First-principles data

Task: estimate the r2SCAN result for the Mössbauer signal from 197Au nuclei in cubic Hf6PtAu in Pm-3.
Answer: ΔEQ(Au) 0.00 mm/s